Computed values

formula & method & vibrational entropy at 50 K [J/(mol K)] & vibrational entropy at 100 K [J/(mol K)] & vibrational entropy at 200 K [J/(mol K)] & vibrational entropy at 298 K [J/(mol K)] & vibrational entropy at 600 K [J/(mol K)] & vibrational entropy at 1000 K [J/(mol K)] \\
\hline
ζ-dimanganese nitride (Mn2N) & r2SCAN & 3.3 & 16.8 & 45.9 & 69.6 & 117.0 & 154.2 \\